Simulation summary

Calculations on Sc4PTe2Se (space group P2/m, #10) with r²SCAN yield a real permittivity ε′ at 633 nm of 2.7 and a dielectric loss factor ε″ at 633 nm wavelength of 8.4.
With r²SCAN, we obtain for Ti6NiIn2 (space group P-62m) a V_zz at the Ni nucleus of 8.63 ×10²¹ V/m², an EFG asymmetry (Ni) of 0.04, a Ni quadrupolar coupling magnitude of 33.8 MHz, a highest-frequency Ni NQR line of 16.9 MHz, a V_zz at the In nucleus of 16.5 ×10²¹ V/m² and an EFG asymmetry (In) of 0.03.
Calculations on Pb3CdS2Se2 (space group R3m) (+3.6% shear strain between [11-20] and [1-100]) with GGA-PBEsol yield a lowest optical phonon frequency at Γ (imaginary shown as negative) of 38.93 cm-1.
Calculations on Au2CsF3 (space group Immm, #71) (cell parameters taken from CsAg2F3) with HSE yield a lowest optical phonon frequency at Γ (imaginary shown as negative) of -74.79 cm-1.
With r²SCAN, we obtain for the Cu3SiTe4 (102) surface (space group I-42m, #121) (remark: on (102), with the saddle 0.38 eV below the gas) a r2SCAN activation energy for NH3 dissociation from the gas phase of 0.00 eV.
With r²SCAN, we obtain for Mg2ZrTa3N6 (space group C2/m) an avg. Bader vol. (Mg) of 4.5 Å³, an avg. Bader vol. (Zr) of 10.8 Å³, an avg. Bader vol. (Ta) of 10.9 Å³ and an avg. Bader vol. (N) of 12.5 Å³.
Calculations on Cs2LiIr(CN)6 (space group Fm-3m) with r²SCAN yield an avg. Bader vol. (Cs) of 42.2 Å³, an avg. Bader vol. (Li) of 3.1 Å³, an avg. Bader vol. (Ir) of 14.1 Å³, an avg. Bader vol. (C) of 11.1 Å³ and an avg. Bader vol. (N) of 22.5 Å³.
Calculations on Cr3Si-type PtMo3 with PBEsol+SOC yield a (1/ρ)(dρ/dT) at 300 K of 0.35 % per K, an electrical resistivity at 77 K of 12 μΩ cm, a 8 nm wire resistivity at 300 K along the best of three axes of 73 μΩ cm, a current-weighted MFP at 300 K of 1.8 nm, a Drude relaxation time at 300 K of 3.5 fs and an electronic contribution to the thermal conductivity at 300 K (Wiedemann–Franz law) of 11 W/(m·K).
With LDA, we obtain for AuSrO2 (space group C2/m, #12) (ε_[010] = -0.5%, uniaxial) a computed minimum vertical band gap of 1.744 eV.
Calculations on PdNi3Ti2HfAs4 (space group Pm, #6) with r²SCAN yield an elastic constant C44 of 72.6 GPa, an elastic constant C55 of 66.3 GPa, an elastic constant C66 of 79.8 GPa, an elastic constant C15 of -1.7 GPa, an elastic constant C25 of 1.8 GPa and an elastic constant C35 of -12.5 GPa.
Calculations on NiPtSi (space group P3m1, #156) with vdW-DF-C09 yield a density of states within about 0.2 eV of the Fermi energy of 0.436 states/eV per atom.
Calculations on a Te antisite on the Mo site (Te_Mo) in 3R-MoTe2 with r²SCAN+rVV10 with HSE06 band edges (remark: further charges may be stable) yield a trap level E_t − E_v (0/-) of 0.58 eV, a trap depth E_c − E_t (0/-) of 0.67 eV, a trap level E_t − E_v (-/2-) of 1.08 eV and a trap depth E_c − E_t (-/2-) of 0.17 eV.
Calculations on Ca4Bi2O (space group P21/m) with r²SCAN shifted to the HSE06 gap+SOC yield a computed E_onset − E_g of 0.00 eV, a direct absorption edge (α = 10 μm⁻¹) of 1.62 eV, a direct absorption coefficient at 589 nm of 23 per μm and a theoretical maximum power conversion efficiency of a 0.5 μm thick solar cell from direct absorption of 1.2 %.
With r²SCAN, we obtain for the (001) surface of Y3Mg2Ir2PtZn (space group Amm2) (ending in half a plane of Zn over 2 Y) a work function φ of 2.85 eV.
With r²SCAN, we obtain for ordered Ba0.25Sr0.75Mg2 (space group R3m, #160) an ε_2 at 0.5 eV excluding the intraband (Drude) term of 77, an ε_2 at 0.75 eV excluding the intraband (Drude) term of 55, an ε_2 at 1 eV excluding the intraband (Drude) term of 41, an ε_2 at 1.25 eV excluding the intraband (Drude) term of 20, an ε_2 at 1.5 eV excluding the intraband (Drude) term of 15 and an ε_2 at 2 eV excluding the intraband (Drude) term of 6.2.
Calculations on Y3SiN4H (space group P63mc, #186) with r²SCAN yield an E_f of -1.58 eV/atom.